Calculated properties

Calculations on a lithium atom occupying a calcium lattice site in double perovskite calcium magnesium tungstate (growth conditions most conducive to defect formation) with r2SCAN with HSE06 band edges yield a midgap formation energy of 0.77 eV.
With r2SCAN+rVV10 with HSE06 band edges, we obtain for WO3(001) contacted by Ti2O3(01-12) (remark: this method failed a lab check: a barrier's change between two metals on one substrate) an Ec − EF at the interface of -0.99 eV and an EF − Ev at the interface of 2.65 eV.
Calculations on Gd7Ti8O26 [P1] with r2SCAN+U yield a shear modulus G of 67 GPa and an E of 172 GPa.
With r2SCAN with HSE06 band edges, we obtain for F on Se's site in CuScHfSe4 [Imma] (site 8i at 0.24 0.25 0.01) (remark: further charges may be stable) a (+1/0) level relative to the valence band maximum of 0.58 eV and a (+1/0) level's depth below the conduction band minimum of 0.01 eV.
With r²SCAN, we obtain for KV6S8 [P-3] a magnetic moment of 0.00 μ_B/atom.
Calculations on Ba2SnSb2 [Cmc2_1] (T/K = 600) with r2SCAN+rVV10 yield a lattice thermal conductivity κL in the a direction of 0.86 W/mK, a κL along b of 0.49 W/mK and a lattice thermal conductivity along the c axis of 0.49 W/mK.
Calculations on RuCu4Au4 [I4/mmm] with PBEsol+DMFT yield a largest screened d-shell local moment in the paramagnetic phase of 0.653 Bohr magnetons, a largest instantaneous d-electron local moment of 1.592 Bohr magnetons and a quasi-particle mass in units of the bare band mass of 1.359.
Calculations on Ba2PtO4 [I4_1/acd] with r²SCAN yield an energy separation between the two highest valence bands of 0.00 eV.
Calculations on monocalcium aluminate [Fd-3m] with r²SCAN (remark: without LO-TO splitting) yield a highest optical phonon frequency at Γ of 779 cm⁻¹.
Calculations on hole transport in ScInSe3 [Cmc2_1] with r2SCAN + spin-orbit coupling (remark: The undoped crystal's own electrons and holes change the coefficient by 10 μV/K or more up to 10¹⁹ per cm³ at 900 K, and the second set's often at heavier doping and lower temperature too. Those values hang on the gap, and on giving electrons and holes the same relaxation time. r2SCAN usually makes a gap too narrow. HSE06 gives these bands a gap of 1.29 eV) yield a maximum S²σ/τ at 300 K of 4.8 ×10¹⁰ W/(m K² s), a maximum S²σ/τ at 600 K of 12 ×10¹⁰ W/(m K² s) and a maximum S²σ/τ at 900 K of 20 ×10¹⁰ W/(m K² s).
Calculations on Rb2ReClF5 [I4mm] with HSE yield a calculated direct gap Eg^dir of 3.91 eV.
Calculations on the Cu2HgSiTe4(110)/ScAlN2(110) [wurtzite (10-10)] heterointerface with r2SCAN+rVV10 with HSE06 band edges yield a valence band discontinuity ΔEv (positive if higher in Cu2HgSiTe4) of 1.05 eV and a conduction band discontinuity ΔEc (positive if higher in Cu2HgSiTe4) of -2.46 eV.
With r2SCAN+rVV10, we obtain for the 121Sb Mössbauer spectrum of BaCaCdSb2 [Cmc21] an average Mössbauer isomer shift (IS) referenced to InSb of 0.98 mm/s.
Calculations on AuGeP [R3m] with r²SCAN yield a shear modulus G of 37 GPa and an E of 96 GPa.
With r²SCAN, we obtain for ScHf [P-6m2] a σ_abs/V for a small spherical nanoparticle in water at λ = 400–700 nm of 13 μm²/μm³ and a σ_abs/V for a small spherical nanoparticle in water at λ = 700–1350 nm of 5.8 μm²/μm³.
With r2SCAN+rVV10 with HSE06 band edges, we obtain for a Td-MoTe2 contact to ZrS2 monolayer (remark: this method failed a lab check: a barrier's change between two contacts, against spectra) an Ec − EF at the interface of 0.268 eV and an EF − Ev at the interface of 1.72 eV.